Calculated properties

crystal  symmetry  theory  remark  result
BaSn2O3  C2/c, No. 15  r²SCAN  has imaginary modes  most negative vibrational frequency of the lattice -14 cm⁻¹; maximum phonon frequency 673 cm⁻¹; highest LO phonon frequency at Γ 673 cm⁻¹
LaMnTeO6  C2/c, No. 15  r²SCAN+U  has imaginary modes  most negative vibrational frequency of the lattice -19 cm⁻¹; maximum phonon frequency 742 cm⁻¹; highest LO phonon frequency at Γ 741 cm⁻¹
Y2Ge3  Immm, No. 71  r²SCAN  has imaginary modes  most negative vibrational frequency of the lattice -37 cm⁻¹; maximum phonon frequency 235 cm⁻¹
Ag5CoF8  I-4, No. 82  r²SCAN+U  has imaginary modes  most negative vibrational frequency of the lattice -199 cm⁻¹; maximum phonon frequency 427 cm⁻¹; highest LO phonon frequency at Γ 406 cm⁻¹
ScTiTaO6  P42nm, No. 102  r²SCAN  has imaginary modes  most negative vibrational frequency of the lattice -27 cm⁻¹; maximum phonon frequency 841 cm⁻¹
Cu2NiF9  C2, No. 5  r²SCAN+U  has imaginary modes  most negative vibrational frequency of the lattice -88 cm⁻¹; maximum phonon frequency 653 cm⁻¹; highest LO phonon frequency at Γ 640 cm⁻¹
tetragonal calcium titanate  -  r²SCAN  has imaginary modes  most negative vibrational frequency of the lattice -106 cm⁻¹; maximum phonon frequency 843 cm⁻¹